## amorphous Te-Ge-Sb (15 at.% Ge and 10 at.% Sb, balance Te)
r2SCAN with HSE06's shift results
remark: a learned potential made the glass; this method failed a lab check: Tauc gap, between like materials
calculated optical gap E_opt from Tauc extrapolation: 0.513 eV

## Cd6Zn(SH)S6Cl [Pmn21], (010) surface
HSE06, as a correction to r2SCAN+rVV10 results
remark: about 1.0 eV less on a face of like energy
surface IP_HSE06: 7.60 eV
surface electron affinity (EA) from the HSE06 hybrid functional: 5.16 eV

## rhombohedral ordered Si0.5Ge0.125Sn0.375 [R3m], (0001) biaxial strain, ε∥ = +2%, ε⊥ = 0
LDA results
average DOS within approximately ±0.2 eV of the Fermi level: 0.158 states/eV per atom

## monoclinic Rb3MnO3 [P21/c]
r2SCAN+U results
K/G: 2.34
longitudinal sound velocity: 3.79 km s⁻¹
shear sound velocity: 1.98 km s⁻¹
vm: 2.21 km s⁻¹
Debye characteristic temperature: 241 K
glass limit of κ_lat: 0.58 W m-1 K-1

## tetragonal Ca2Au3Zn4Ge [P-4m2]
r²SCAN results
ratio of absorption cross-section to particle volume for a small sphere suspended in water at wavelengths of 400 to 700 nm: 20 μm²/μm³
ratio of absorption cross-section to particle volume for a small sphere suspended in water at wavelengths of 700 to 1350 nm: 3.9 μm²/μm³

## monoclinic CdGa4P4Se [Cm]
B3LYP results
calculated Eg: 2.4 eV

## tetragonal Fe3Co4Ga [P4/mmm], (101) facet, terminated by 2 Co, with 2 Fe beneath
r²SCAN results
electron work function: 4.0 eV

## cubic Ba2ZrTaO6 [Fm-3m]
HSE06 results
compression modulus: 179 GPa

## tetragonal ordered CuIn1.5Al0.5 [P4/nmm]
G₀W₀@r2SCAN results
G0W0 quasiparticle lifetime of electrons 2 eV above the Fermi level: 13.4 fs
electron IMFP at 2 eV (G0W0): 13.6 nm
electron IMFP at 5 eV (G0W0): 3.5 nm
G0W0 hole lifetime at 2 eV: 10.9 fs
hole λ_inel (2 eV, G₀W₀): 9.4 nm

## Pd3InSn2 [P-6m2]
HSE06 results
average DOS within approximately ±0.2 eV of the Fermi level: 0.300 states/eV per atom

## LaCu2Al4 [Pnma]
r²SCAN results
Vzz at the La nucleus: 4.64 ×10²¹ V/m²
asymmetry parameter of the electric field gradient at La: 0.67
magnitude of the La quadrupole coupling constant: 23.1 MHz
highest La NQR frequency: 4.71 MHz

## alumina(100) [C2/m] with a platinum(100) [Fm-3m] overlayer
r2SCAN+rVV10 results
remark: this method failed a lab check: work of separation
interfacial work of separation: 0.84 J/m^2

## B2 LuIr [Pm-3m]
BLYP results
ΔHf: -1.1 eV atom⁻¹
measured: formation enthalpy = -171 kJ/mol (298 K, high temperature calorimetry)

## monoclinic YScO2(O2) [Cm]
r²SCAN results
ΔHf: -3.2 eV atom⁻¹

## Li4Ta3NbO12 [R3]
r²SCAN results
valence band edge slope dE_v/dT at 300 K with fixed lattice parameters: 0.52 meV/K
zero-point renormalization of the valence band maximum at fixed lattice parameters: 334 meV
VBM renormalization at 300 K without thermal expansion: 424 meV

## tetragonal BaCu2Al9 [I41/amd]
r²SCAN results
average atomic basin volume of barium from Bader analysis: 24.7 Å³
average atomic basin volume of copper from Bader analysis: 20.2 Å³
average atomic basin volume of aluminum from Bader analysis: 16.2 Å³